Calculated properties

When PtFeCo6 [Cmmm] is calculated with DFT-LDA (remark: another spin order may be lower), the total spin moment is 12.21 μB/formula unit.
When Cu2AuBe2 [I4/mmm] is calculated with r2SCAN meta-GGA, the magnetic moment is 0.00 μB per formula unit.
We ran AM05 on Zr2FeIn [P4/mmm] (remark: doubtful: it relaxed to a cell whose proportions differ from the given one's by over 8%) and found that its magnetic moment per formula unit is 0.00 μB.
We ran r2SCAN meta-GGA on Gd2Cu10P7 [P-3m1] (remark: the magnetic order is undecided) and found that its net moment is 0.00 μB/formula unit.
We ran DFT (PBE) on B2 zirconium cobalt [Pm-3m] and found that its magnetic moment is 0.93 μB/formula unit.
When SrScZrN3 [P21/m] is calculated with r2SCAN meta-GGA, the total magnetic moment is 0.00 μB/formula unit.
We ran PBE+U on alpha-manganese(II) sulfate (remark: other calculations of this phase find no net moment) and found that its total magnetic moment is 5.00 μB/formula unit.
When NbVS3Te [P3m1] is calculated with rVV10 (remark: another spin order may be lower), the total spin moment is 0.75 μB per formula unit.
We ran BEEF-vdW on OsIr3PtBe3 [P4mm] and found that its magnetic moment per formula unit is 0.00 μB.
We ran DFT (PBE) on MnGeO4 [Cmmm] and found that its net magnetic moment is 0.00 μB per formula unit.
We ran DFT (PBEsol) on Sr2C3 [I-43d] and found that its magnetic moment is 0.00 μB per formula unit.
When Sr13Ni8O16(PO4)8 [C2/m] is calculated with r2SCAN+U (remark: the magnetic order is undecided), the magnetic moment is 2.00 μB/formula unit.